Computed values

We ran optB88-vdW on Sc2SbS (Pmmn) and found that its unit cell volume is 175.9 Å³ and its number of formula units Z is 2. We ran r2SCAN+rVV10 on LaBiZnO4 (P212121) and found that its unit cell volume is 449.4 Å³, its number of formula units Z is 4 and its volume per atom is 16.05 Å³. We ran SevenNet-0 (machine-learned potential) on SrIrNi (Imma) and found that its unit cell volume is 219.7 Å³ and its number of atoms in the cell is 12. We ran DFT-r2SCAN on LiAlO2 (P41212) and found that its unit cell volume (Z = 4) is 166.2 Å³.